Compound; Space group; Functional; Result
CsCuHfTe3; Cmcm, orthorhombic; r2SCAN+rVV10; "cell volume V 759.1 Å³; number of atoms in the cell 24"
BaCa3O4; Cmmm; HSE; cell volume V (16 atoms) 251.5 Å³
NbRu2Pt; C2/m, monoclinic; GGA-PBEsol; cell volume V (8 atoms) 116.2 Å³
1T-PtSe2; P-3m1, trigonal; vdW-DF-cx; "cell volume V 62.38 Å³; number of atoms in the cell 3"
BaPtTl2; R-3m, rhombohedral; r2SCAN+rVV10; "cell volume V (hexagonal axes, 12 atoms) 347.0 Å³; volume per atom 28.92 Å³"
Cu2AuZn; Pmm2, orthorhombic; r²SCAN; "cell volume V (4 atoms) 54.20 Å³; volume per atom 13.55 Å³"
ThRhBC; P4/nmm, tetragonal; r²SCAN; "cell volume V 113.7 Å³; number of atoms in the cell 8"
Cs3KAu4; Pm-3m; PBEsol+D3; "cell volume V (8 atoms) 300.4 Å³; volume per atom 37.55 Å³"
SnGe3O8; Immm, orthorhombic; HSE; "cell volume V 239.1 Å³; number of formula units Z 2; volume per atom 9.963 Å³"
K3NiF6; P-1, triclinic; PBE+U; "cell volume V (Z = 1) 169.0 Å³; volume per atom 16.90 Å³"
BeZnPb2P2As2; P1, triclinic; HSE; "cell volume V 188.2 Å³; number of atoms in the cell 8"
TiMnRhGe; F-43m, cubic; vdW-DF3-opt2; cell volume V (Z = 4) 208.6 Å³
Sr3Fe2HfO9; P-3m1; r2SCAN+U; "cell volume V 183.0 Å³; number of atoms in the cell 15"
CaCd4Zn2; I4/mmm, tetragonal; N12; "cell volume V 288.9 Å³; number of formula units Z 2"
La6P2OSe3; C2/m, monoclinic; r2SCAN+rVV10; "cell volume V 624.0 Å³; number of atoms in the cell 24"
SrCu2P2; I4/mmm, tetragonal; MACE-MPA-0 (machine-learned potential); cell volume V (10 atoms) 169.2 Å³
LiC; I41/acd; GGA-PBEsol; "cell volume V 367.7 Å³; number of atoms in the cell 32"
InGa2As2Sb; P1, triclinic; r²SCAN; cell volume V (Z = 1) 159.2 Å³
GeS2; P21/c; SevenNet-l3i5+D3(BJ) (machine-learned potential); "cell volume V 278.4 Å³; number of atoms in the cell 12"
Ca2Sb2O7; P21; HSE; cell volume V (Z = 4) 565.8 Å³
HfIr2In; I4/mmm, tetragonal; HISS; "cell volume V 132.8 Å³; number of formula units Z 2"
CaMgSe2; P4/mmm, tetragonal; LDA; "cell volume V 89.05 Å³; number of formula units Z 1"
HfSi2N4; P21/m; r²SCAN; "cell volume V (14 atoms) 171.0 Å³; volume per atom 12.21 Å³"
δ-AlO(OH); Pmn2_1, orthorhombic; SCAN; "cell volume V 56.00 Å³; number of atoms in the cell 8; volume per atom 7.000 Å³"
ordered Sn0.125Ge0.875Te; R3m, rhombohedral; r2SCAN+rVV10; "cell volume V (hexagonal axes) 1339 Å³; number of atoms in the cell 48; volume per atom 27.90 Å³"
Ti6O; P-31m; r²SCAN; cell volume V (Z = 1) 106.6 Å³
AgCu2I4; P-42m, tetragonal; r²SCAN; cell volume V (Z = 1) 227.8 Å³
Zn4HfN4; P2/c, monoclinic; r²SCAN; cell volume V (Z = 2) 216.5 Å³
GaP; P42/mnm; r2SCAN+D3(BJ)-ATM; "cell volume V 169.1 Å³; number of atoms in the cell 8"
CaCu4P2; R-3m, rhombohedral; HSE; cell volume V (hexagonal axes, Z = 3) 316.4 Å³
GaAlNP; R3m, rhombohedral; SCAN+rVV10; "cell volume V (hexagonal axes) 184.7 Å³; number of formula units Z 3"
Ta2VWSe6; P6_322, hexagonal; r²SCAN; cell volume V (Z = 2) 402.8 Å³